Computed values

formula; space group; case; theory; lattice contribution to the thermal conductivity along a within one grain of size 100 nm [W/m·K]; intragrain lattice thermal conductivity along b for a grain size of 100 nm [W/m·K]; lattice thermal conductivity along the c axis within a single 100 nm grain [W/m·K]
Zr3Ni4Bi2Sb2; I-42m; calculated at 600 K; r2SCAN; 2.2; 2.2; 1.9